Computed values

- RhZn3 in No. 221: r2SCAN plasma frequency 6.79 eV, rms Fermi velocity 7.11 ×10⁵ m/s, resistivity times mean free path 7.84 ×10⁻¹⁶ Ω m²
- Sc4Ru2CuIn in No. 166: r2SCAN plasma frequency 4.19 eV, rms Fermi velocity 4.62 ×10⁵ m/s, resistivity times mean free path 13.9 ×10⁻¹⁶ Ω m², lowest plasma frequency 4.06 eV, highest plasma frequency 4.25 eV, resistivity times mean free path along best axis 13.4 ×10⁻¹⁶ Ω m²
- Zr4CS5 in No. 12: r2SCAN plasma frequency 3.17 eV, rms Fermi velocity 4.79 ×10⁵ m/s, resistivity times mean free path 25.3 ×10⁻¹⁶ Ω m², lowest plasma frequency 2.10 eV, highest plasma frequency 4.17 eV, resistivity times mean free path along best axis 16.3 ×10⁻¹⁶ Ω m²
- La2YZrAs4 in No. 10: r²SCAN+rVV10 plasma frequency 3.59 eV, rms Fermi velocity 7.13 ×10⁵ m/s, resistivity times mean free path 27.4 ×10⁻¹⁶ Ω m², lowest plasma frequency 3.50 eV, highest plasma frequency 3.69 eV, resistivity times mean free path along best axis 26.2 ×10⁻¹⁶ Ω m²
- TiAgB in No. 166: r2SCAN plasma frequency 2.47 eV, rms Fermi velocity 2.62 ×10⁵ m/s, resistivity times mean free path 23.1 ×10⁻¹⁶ Ω m², lowest plasma frequency 2.15 eV, highest plasma frequency 2.61 eV, resistivity times mean free path along best axis 21.2 ×10⁻¹⁶ Ω m²
- ScPdCuSi2 in I-4m2: r2SCAN plasma frequency 5.36 eV, rms Fermi velocity 7.41 ×10⁵ m/s, resistivity times mean free path 13.0 ×10⁻¹⁶ Ω m², lowest plasma frequency 4.79 eV, highest plasma frequency 6.34 eV, resistivity times mean free path along best axis 9.29 ×10⁻¹⁶ Ω m²
- BaAgGaGe2 in No. 119: r2SCAN plasma frequency 3.11 eV, rms Fermi velocity 6.54 ×10⁵ m/s, resistivity times mean free path 35.4 ×10⁻¹⁶ Ω m², lowest plasma frequency 3.00 eV, highest plasma frequency 3.16 eV, resistivity times mean free path along best axis 34.9 ×10⁻¹⁶ Ω m²
- Pt3Cu3Zn2 in No. 47: r2SCAN plasma frequency 6.07 eV, rms Fermi velocity 8.44 ×10⁵ m/s, resistivity times mean free path 11.7 ×10⁻¹⁶ Ω m², lowest plasma frequency 5.50 eV, highest plasma frequency 6.34 eV, resistivity times mean free path along best axis 10.8 ×10⁻¹⁶ Ω m²
- Ca2Ni2RhGe2 in No. 51: r2SCAN plasma frequency 2.39 eV, rms Fermi velocity 2.89 ×10⁵ m/s, resistivity times mean free path 26.1 ×10⁻¹⁶ Ω m², lowest plasma frequency 1.32 eV, highest plasma frequency 3.27 eV, resistivity times mean free path along best axis 14.9 ×10⁻¹⁶ Ω m²
- Ti4Al2ON in No. 164: r2SCAN plasma frequency 3.00 eV, rms Fermi velocity 2.66 ×10⁵ m/s, resistivity times mean free path 16.1 ×10⁻¹⁶ Ω m², lowest plasma frequency 2.09 eV, highest plasma frequency 3.37 eV, resistivity times mean free path along best axis 13.2 ×10⁻¹⁶ Ω m²
- SrMg3Cu in P21/m: r2SCAN plasma frequency 4.28 eV, rms Fermi velocity 5.83 ×10⁵ m/s, resistivity times mean free path 17.3 ×10⁻¹⁶ Ω m², lowest plasma frequency 3.90 eV, highest plasma frequency 4.88 eV, resistivity times mean free path along best axis 14.1 ×10⁻¹⁶ Ω m²
- Fe5B2P in I4/mcm: r2SCAN plasma frequency 3.63 eV, rms Fermi velocity 2.85 ×10⁵ m/s, resistivity times mean free path 13.3 ×10⁻¹⁶ Ω m², lowest plasma frequency 3.31 eV, highest plasma frequency 3.79 eV, resistivity times mean free path along best axis 12.8 ×10⁻¹⁶ Ω m²
- Ca3Pd2Au2 in No. 12: r2SCAN plasma frequency 4.66 eV, rms Fermi velocity 6.97 ×10⁵ m/s, resistivity times mean free path 16.7 ×10⁻¹⁶ Ω m², lowest plasma frequency 4.11 eV, highest plasma frequency 5.09 eV, resistivity times mean free path along best axis 14.2 ×10⁻¹⁶ Ω m²
- Ca2PdAg in No. 123: r2SCAN plasma frequency 5.42 eV, rms Fermi velocity 7.87 ×10⁵ m/s, resistivity times mean free path 14.9 ×10⁻¹⁶ Ω m², lowest plasma frequency 5.37 eV, highest plasma frequency 5.52 eV, resistivity times mean free path along best axis 14.7 ×10⁻¹⁶ Ω m²
- V4Fe5Al in No. 123: r2SCAN plasma frequency 3.14 eV, rms Fermi velocity 2.82 ×10⁵ m/s, resistivity times mean free path 16.2 ×10⁻¹⁶ Ω m², lowest plasma frequency 0.38 eV, highest plasma frequency 3.84 eV, resistivity times mean free path along best axis 10.9 ×10⁻¹⁶ Ω m²
- ScIrSn in No. 194: r2SCAN plasma frequency 5.30 eV, rms Fermi velocity 7.26 ×10⁵ m/s, resistivity times mean free path 13.1 ×10⁻¹⁶ Ω m², lowest plasma frequency 4.73 eV, highest plasma frequency 6.27 eV, resistivity times mean free path along best axis 8.84 ×10⁻¹⁶ Ω m²